Computed values

When VSCl [C2/m, monoclinic] is calculated with rev-vdW-DF2, the average volume per atom is 18.2 Å3/atom.
We ran AM05 on fluorite-type LuH2 [Fm-3m] (+3% shear strain between [001] and [110]) and found that its electronic density of states near the Fermi level (within about 0.2 eV) is 0.192 states/eV per atom, its average vF is 7.226 10⁵ m/s, its strain energy Es is 2.224 meV atom⁻¹ and its shearing stress (τ) is 2.343 GPa.
We ran r2SCAN+U shifted to the HSE06 gap on Li6FeO4 [P4_2/nmc, tetragonal] and found that its refractive index extrapolated to infinite wavelength is 1.74, its high-frequency dielectric constant is 3.01, its index of refraction at 589 nm is 1.77, its birefringence Δn at long wavelengths is 0.016, its refractive-index anisotropy at 589 nm is 0.025 and its Abbe number Vd is 29.
When holes in SrAl2O4 [C2] is calculated with r2SCAN with spin–orbit coupling (remark: The holes are so heavy that they may hop rather than move in bands, which the calculation assumes), the S at carrier concentration 1e+18 cm⁻³ and T = 300 K is 797 μV/K, the S at carrier concentration 1e+19 cm⁻³ and T = 300 K is 598 μV/K, the S at carrier concentration 1e+20 cm⁻³ and T = 300 K is 400 μV/K and the S at carrier concentration 1e+21 cm⁻³ and T = 300 K is 201 μV/K.